| Compound | Symmetry | Functional | Remark | Result |
|---|---|---|---|---|
| Mg2ZrIr | F-43m | DFT (r2SCAN) | - | unit cell volume 284.5 Å³; number of formula units Z 4 |
| Au2Si | Cmcm | TM | doubtful: it relaxed to a cell whose proportions differ from the given one's by over 8% | unit-cell volume 219.6 Å³; number of atoms in the cell 12; volume per atom 18.30 Å³ |
| S6Se2VW3 | Imm2 | GFN1-xTB (tight binding) | - | unit cell volume 405.6 Å³; number of formula units Z 2 |
| zinc-blende ZnSe | F-43m | PBEsol+D3(BJ) | - | unit cell volume 174.0 Å³; number of formula units Z 4 |
| GePb3Se4 | C2/m | DFT-LDA | - | cell volume V 867.4 Å³; number of atoms in the cell 32 |
| KS2Ti | R-3m | PET-MAD-S 1.6 (machine-learned potential) | - | unit cell volume (hexagonal axes) 245.1 Å³; number of atoms in the cell 12 |
| MgHfCuZn | F-43m | DFT (r2SCAN) | - | unit-cell volume (16 atoms) 260.8 Å³ |
| Al3AuCa2 | P6_3/mmc | DFT (r2SCAN) | - | cell volume V (Z = 2) 245.6 Å³; volume per atom 20.47 Å³ |
| FeSi2Ti | Fm-3m | OFR2 | - | volume of the conventional unit cell (16 atoms) 200.4 Å³; volume per atom 12.53 Å³ |
| GaTa | Cmcm | r²SCAN+rVV10 | - | unit-cell volume (Z = 4) 128.2 Å³ |
| PbSe2Zn | I-42d | DFT (PBEsol) | - | cell volume V (Z = 4) 408.7 Å³ |
| AgHf2Pd | Fm-3m | DFT (r2SCAN) | - | unit cell volume 298.9 Å³; number of atoms in the cell 16 |
| S3W | P4/ncc | DFT-LDA | - | cell volume 361.3 Å³; number of formula units Z 4; volume per atom 22.58 Å³ |
| Ag2KO4V | I-42d | r²SCAN+rVV10 | - | volume of the conventional unit cell (32 atoms) 453.1 Å³; volume per atom 14.16 Å³ |
| CuNV2Zr | P4/mmm | hybrid DFT (HSE06) | - | unit cell volume (5 atoms) 66.38 Å³; volume per atom 13.28 Å³ |
| D019 ZrNi3 | P63/mmc | DFT (PBEsol) | - | volume of the unit cell 101.0 Å³; number of formula units Z 2 |